Computed values

- Gd$_2$Sn$_{1.5}$Ru$_{0.5}$O$_7$ (Fd$\bar{3}$m), random-alloy phase: r²SCAN mean Sn–O NN distance 2.06 Å, mean Ru–O NN distance 2.01 Å
- BaIn$_2$O$_4$ (P2$_1$/c), K atom occupying a Ba lattice site, 4e Wyckoff site, (x, y, z) = (0.08, 0.24, 0.44): DD-RSH-CAM (+/0) donor level above the valence band 1.29 eV, (+/0) donor level below the conduction band 2.63 eV, (0/-) acceptor level above the valence band 1.61 eV, (0/-) acceptor level below the conduction band 2.30 eV
- Ag$_2$CdGeTe$_3$Se (Cm): r2SCAN+rVV10 elastic stiffness C46 0.1 GPa
- amorphous Sb$_{0.31}$Te$_{0.69}$: r2SCAN+rVV10 (remark: a learned potential made the glass; this method failed its lab check; its conductivities tend to be low) κ$_{AF}$(300 K) 0.162 W m-1 K-1, thermal diffusivity a (T = 300 K) 0.142 mm²/s
- Sr$_2$FeZnO$_6$ (Fm$\bar{3}$m): r2SCAN+SOC total magnetic moment per atom 0.40 μ_B/atom
- Ti2SnB (P63/mmc), spin-orbit: if heavy: the Boltzmann equation for a metal (r2SCAN, scaled by Ziman's formula, with PBEsol's spin-orbit correction) r2SCAN Ziman electron-phonon resistivity at 77 K, SOC-corrected where applicable 1.49 μΩ-cm
- FeW$_7$Se$_{15}$S (Cm): r2SCAN+rVV10 (remark: the magnetic order is undecided) largest local moment 2.62 μ_B, saturation magnetisation μ_0M_s 0.05 T, unsigned degree of spin polarisation at E$_F$ 99 %, energetic preference for ferromagnetism over the lowest-lying alternative ordering -0.2 meV per magnetic atom
- La6CBi2N (Fm-3m): r2SCAN+rVV10 R(450 nm) 31 %, R(550 nm) 23 %, R(633 nm) 36 %, R(650 nm) 37 %